formula & symmetry & case & method & result \\
\hline
Li2Ba2PtO6 & No. 166 & - & HSE06 hybrid DFT & calculated E_g 0.81 eV \\
Ni3Cu5 & P4mm & +2% uniaxial strain along [110], other dimensions held & DFT-LDA & calculated E_g 0.00 eV \\
Ca4Cu3Si & Pmm2 & - & r2SCAN meta-GGA & bulk modulus B_0 43 GPa \\
AgPdS4 & No. 13 & - & r2SCAN meta-GGA & nearest-neighbour S–S distance 2.05 Å; d_NN(Pd–S) 2.33 Å; d_NN(Ag–S) 2.53 Å \\
LaAlTeO6 & No. 163 & holes & r2SCAN + spin-orbit coupling & 300 K Seebeck coefficient when doped to 1e+18 carriers per cubic centimeter 773 uV/K; 300 K Seebeck coefficient when doped to 1e+19 carriers per cubic centimeter 575 uV/K; 300 K Seebeck coefficient when doped to 1e+20 carriers per cubic centimeter 376 uV/K; 300 K Seebeck coefficient when doped to 1e+21 carriers per cubic centimeter 177 uV/K \\
CaRhFeGe2 & I-4m2 & - & PET-OMat-S (machine-learned potential) & elastic constant C44 51.34 GPa; polycrystalline Poisson's ratio ν (Hill average) 0.285; polycrystalline longitudinal sound velocity 5.166 km/s; S-wave velocity of the polycrystalline material 2.831 km/s; Θ_D (elastic) 362.0 K \\
Mg3In2Si3 & No. 71 & - & PET-OMAD-S (machine-learned potential) & lowest Γ-point phonon frequency excluding acoustic modes (imaginary reported as negative) -37.59 cm⁻¹ \\
Sr2FeGeO6 & Fm-3m & - & r2SCAN+U & n(Fe 3d) per atom summed over filled states 5.6; DOS-weighted average of E − E_F over occupied Fe 3d states -5.84 eV; n(Ge 4s) per atom summed over filled states 0.6; DOS-weighted average of E − E_F over occupied Ge 4s states -8.09 eV; n(Ge 4p) per atom summed over filled states 0.9; DOS-weighted average of E − E_F over occupied Ge 4p states -4.92 eV \\